| Compound | Space group | System | Theory | Remark | Result |
|---|---|---|---|---|---|
| ZnHf4N2 | Cmcm | - | r2SCAN meta-GGA | - | states at the Fermi level per eV per atom of its element (Hf 5d) 0.38; states at the Fermi level per eV per atom of its element (Zn 3d) 0.018; states at the Fermi level per eV per atom of its element (N 2p) 0.041 |
| NbCa3O6 | R-3 | - | r2SCAN meta-GGA | - | plasma frequency 0.92 eV; rms Fermi velocity 0.74 ×10⁵ m/s; resistivity times mean free path 45.2 ×10⁻¹⁶ Ω m²; lowest plasma frequency 0.80 eV; highest plasma frequency 0.97 eV; resistivity times mean free path along best axis 41.0 ×10⁻¹⁶ Ω m² |
| ScEr3K4O8 | R-3m | K vacancy, 3a site at (0, 0, 0) | r2SCAN with HSE06 band edges | further charges may be stable | emission width at 300 K (electron capture at charge 0) 0.64 eV |
| ordered Al0.75Ga0.25P | Amm2 | - | HSE06 hybrid DFT | doubtful: it includes the strain energy of another functional's geometry | energy of mixing from AlP and GaP in the P42/mnm structure 2.555 meV/atom |